DFT results

magnesium nickel cobalt oxide (MgNiCo5O12) in P1, no. 1 was studied in r2SCAN+U+rVV10 shifted to the HSE06 gap, where its computed excess of the optical onset over the energy gap equals 0.07 eV, its optical absorption edge at 10 μm⁻¹ (direct transitions only) equals 2.70 eV, its direct absorption coefficient at 589 nm equals 0.00 per μm and its limiting efficiency of a 0.5-micrometre-thick solar cell based on the direct absorption spectrum equals 11.3 %.
Within r2SCAN shifted to the HSE06 gap, AgLi2AsS4 in I-42m, no. 121 is found to have a computed excess of the optical onset over the energy gap of 0.41 eV, an optical absorption edge at 10 μm⁻¹ (direct transitions only) of 3.06 eV, a direct absorption coefficient at 589 nm of 0.00 per μm and a limiting efficiency of a 0.5-micrometre-thick solar cell based on the direct absorption spectrum of 4.2 %.
bismuth copper oxide (BiCuO2) in Immm, no. 71 was studied in r2SCAN shifted to the HSE06 gap, where its computed excess of the optical onset over the energy gap equals 0.41 eV, its optical absorption edge at 10 μm⁻¹ (direct transitions only) equals 3.04 eV, its direct absorption coefficient at 589 nm equals 1.2 per μm and its limiting efficiency of a 0.5-micrometre-thick solar cell based on the direct absorption spectrum equals 19.8 %.
BaMg2MnSe4 in Cmcm was studied in r2SCAN+rVV10 shifted to the HSE06 gap, where its computed excess of the optical onset over the energy gap equals 0.51 eV, its optical absorption edge at 10 μm⁻¹ (direct transitions only) equals 3.52 eV, its direct absorption coefficient at 589 nm equals 0.00 per μm and its limiting efficiency of a 0.5-micrometre-thick solar cell based on the direct absorption spectrum equals 3.9 %.
Sb2TeSe2 in R3m was studied in r2SCAN+rVV10 shifted to the HSE06 gap, where its computed excess of the optical onset over the energy gap equals 0.01 eV, its optical absorption edge at 10 μm⁻¹ (direct transitions only) equals 1.12 eV, its direct absorption coefficient at 589 nm equals 73 per μm and its limiting efficiency of a 0.5-micrometre-thick solar cell based on the direct absorption spectrum equals 20.5 %.
MoP2O7 in P21/c was studied in r2SCAN+U shifted to the HSE06 gap, where its computed excess of the optical onset over the energy gap equals 0.00 eV, its optical absorption edge at 10 μm⁻¹ (direct transitions only) equals 3.67 eV, its direct absorption coefficient at 589 nm equals 1.6 per μm and its limiting efficiency of a 0.5-micrometre-thick solar cell based on the direct absorption spectrum equals 13.3 %.
Within r2SCAN shifted to the HSE06 gap+SOC, Na4PoSe in P4/mmm, no. 123 is found to have a computed excess of the optical onset over the energy gap of 0.18 eV, an optical absorption edge at 10 μm⁻¹ (direct transitions only) of 3.25 eV, a direct absorption coefficient at 589 nm of 3.1 per μm and a limiting efficiency of a 0.5-micrometre-thick solar cell based on the direct absorption spectrum of 25.2 %.
palladium chromium bromide (PdCrBr6) in C2/m, no. 12 was studied in r2SCAN+U+rVV10 shifted to the HSE06 gap, where its computed excess of the optical onset over the energy gap equals 0.05 eV, its optical absorption edge at 10 μm⁻¹ (direct transitions only) equals 1.56 eV, its direct absorption coefficient at 589 nm equals 4.6 per μm and its limiting efficiency of a 0.5-micrometre-thick solar cell based on the direct absorption spectrum equals 31.0 %.
Within r2SCAN+rVV10 shifted to the HSE06 gap, barium lanthanum silver sulfide (BaLaAgS3) in C2/m, no. 12 is found to have a computed excess of the optical onset over the energy gap of 0.47 eV, an optical absorption edge at 10 μm⁻¹ (direct transitions only) of 3.45 eV, a direct absorption coefficient at 589 nm of 0.017 per μm and a limiting efficiency of a 0.5-micrometre-thick solar cell based on the direct absorption spectrum of 12.8 %.
Within r2SCAN shifted to the HSE06 gap+SOC, intermetallic Ca2MgBi2 in Ibam, no. 72 is found to have a computed excess of the optical onset over the energy gap of 0.41 eV, an optical absorption edge at 10 μm⁻¹ (direct transitions only) of 1.81 eV, a direct absorption coefficient at 589 nm of 21 per μm and a limiting efficiency of a 0.5-micrometre-thick solar cell based on the direct absorption spectrum of 18.9 %.
rubidium magnesium thorium telluride (Rb2MgThTe4) in P2/m, no. 10 was studied in r2SCAN+rVV10 shifted to the HSE06 gap, where its computed excess of the optical onset over the energy gap equals 0.56 eV, its optical absorption edge at 10 μm⁻¹ (direct transitions only) equals 2.79 eV, its direct absorption coefficient at 589 nm equals 0.42 per μm and its limiting efficiency of a 0.5-micrometre-thick solar cell based on the direct absorption spectrum equals 13.7 %.
Within r2SCAN+rVV10 shifted to the HSE06 gap, CrGeTe3 (chromium germanium telluride) in R-3, no. 148 is found to have a computed excess of the optical onset over the energy gap of 0.51 eV, an optical absorption edge at 10 μm⁻¹ (direct transitions only) of 1.52 eV, a direct absorption coefficient at 589 nm of 21 per μm and a limiting efficiency of a 0.5-micrometre-thick solar cell based on the direct absorption spectrum of 17.2 %.